crystal	symmetry	functional	remark	result
orthorhombic LaTiO2N	I212121, no. 24	r2SCAN	-	cell volume V (Z = 4) 245.8 Å³; volume per atom 12.29 Å³
Rh2CoIn	Fm-3m	r2SCAN	-	cell volume V 234.6 Å³; number of formula units Z 4
WC-type MoP	-	OFR2	-	cell volume V (2 atoms) 28.67 Å³
monoclinic Nb6C5	-	SevenNet-l3i5 (machine-learned potential)	-	cell volume V (22 atoms) 273.4 Å³; volume per atom 12.43 Å³
tetragonal Sr2Ta5O9	P4/mmm, no. 123	r2SCAN	-	cell volume V (Z = 1) 206.1 Å³
ZrB12	Fm-3m	PBEsol	-	cell volume V (52 atoms) 399.4 Å³; volume per atom 7.680 Å³
tetragonal Ba2TaIrO6	P4/mmm, no. 123	r2SCAN	-	cell volume V (Z = 1) 135.6 Å³
tetragonal SrCoZn6	P4/mmm, no. 123	LDA	doubtful	cell volume V (Z = 1) 133.6 Å³
ilmenite NaNbO3	-	PBEsol	-	cell volume V (hexagonal axes, 30 atoms) 384.0 Å³
orthorhombic SiH3Br	Cmc21, no. 36	HSE06+D3	-	cell volume V 368.9 Å³; number of formula units Z 4
tetragonal TiCoPtAl	I-4m2, no. 119	EAM (force field)	doubtful: it relaxed to a cell whose proportions differ from the given one's by over 8%	cell volume V (Z = 2) 117.3 Å³
rhombohedral Tl2MnI6O18	R-3, no. 148	PBE+U	-	cell volume V (hexagonal axes) 1358 Å³; number of atoms in the cell 81
triclinic AgZnGaSe3	P1, no. 1	BEEF-vdW	-	cell volume V (6 atoms) 154.2 Å³
monoclinic In3GaSb4	Cm, no. 8	PBE	-	cell volume V 557.7 Å³; number of formula units Z 2
orthorhombic V4Ni2P3	Amm2, no. 38	r2SCAN	-	cell volume V (18 atoms) 212.6 Å³
triclinic Zn3Cr4(PO4)6	P-1, no. 2	r²SCAN+U	-	cell volume V 399.2 Å³; number of formula units Z 1; volume per atom 10.79 Å³